Simulation summary

trigonal GaIr2O6 (space group P321, #150)
functional: r2SCAN
conventional cell volume: 275.4 Å³
number of formula units Z: 3

monoclinic Lu7Bi8AlO32 (space group C2, #5)
functional: B3LYP
volume of the conventional unit cell (96 atoms): 1296 Å³
volume per atom: 13.50 Å³